crystal & space group & functional & unit cell volume (Z = 2) [Å³] & volume per atom [Å³] \\
\hline
MgRh$_2$Si$_2$ & I4/mmm, no. 139 & r2SCAN & 155.5 & 15.55 \\